First-principles data

Formula, Space group, Method, Onset of direct absorption at 1 per μm [eV], Computed onset above band gap [eV], Onset of direct absorption at 10 per μm [eV], Direct absorption at 589 nm [per μm], Efficiency of an ideal solar cell 0.5 μm thick by direct absorption [%]
BiI3, P-31m, r²SCAN+rVV10 shifted to the HSE06 gap, 2.97, 0.08, 3.10, 0.00, 5.2